AgCuCdSiSe₄ (space group I-4) was studied in r²SCAN, where its net magnetization equals 0.00 μ_B/atom. Within r²SCAN, the Ni-Cu compound Ni₇Cu₂ (space group P-3m1) (remark: the magnetic order is undecided) is found to have a net magnetization of 0.54 μ_B/atom. Within GGA-PBEsol, the Ta-Mo-Co compound TaMoCo₁₀ (space group R-3) is found to have a net magnetization of 0.81 μ_B/atom. Within HSE, Sr₂La₂MgTi₃O₁₂ (space group P1) is found to have a net magnetization of 0.00 μ_B/atom.